DFT results

ZnPtNb2 (Pmmm)
functional: DFT (r2SCAN)
cell volume per atom: 16.0 A^3/atom